DFT results

PrFeSi in P4/nmm / r2SCAN / energy of formation: -0.47 eV per atom
Fr4Pa3O10 in I4/mmm / r2SCAN / energy of formation: -2.95 eV per atom
Ag5Mg3 in C2/m / PET-OMAD-S (machine-learned potential) / energy of formation: -0.19 eV per atom
BaPt3O6 in Cmmm / BEEF-vdW (remark: doubtful: it includes the strain energy of another functional's geometry) / energy of formation: -0.94 eV per atom
Pr3Ga3Ge2O10S3 in P-62c / B3LYP / energy of formation: -2.32 eV per atom
Cs4UO2(CO3)3 in C2/c / r2SCAN / energy of formation: -2.21 eV per atom
SbScSeTe2 in R3m / LDA / energy of formation: -0.80 eV per atom
Sr2CaMgCu4As4 in C2/m / PET-OMat-S (machine-learned potential) / energy of formation: -0.67 eV per atom
Cd4Cl3FAt4 in I-42m / r2SCAN+D3(BJ) / energy of formation: -1.00 eV per atom
ordered Rb0.5K0.5OH in I4/m / r2SCAN / energy of formation: -1.40 eV per atom
Ba2In2O5 in Pmm2 / r2SCAN / energy of formation: -2.25 eV per atom
Zr3Mo in Immm / HSE06 / energy of formation: 0.02 eV per atom